crystal & space group & method & result \\
\hline
Hf1 Si5 Ta2 Ti2 & R3m, rhombohedral & PBE & unit cell volume (hexagonal axes, 30 atoms) 517.7 Å³ \\
Pt1 Sb1 Zn1 & F-43m, cubic & HSE06 & unit cell volume (Z = 4) 237.4 Å³ \\
Na1 S2 Tl1 & R-3m, rhombohedral & r²SCAN & unit cell volume (hexagonal axes, 12 atoms) 266.9 Å³ \\
Ca2 S3 Th1 & C2/m, monoclinic & r²SCAN & unit cell volume 552.7 Å³; number of formula units Z 4 \\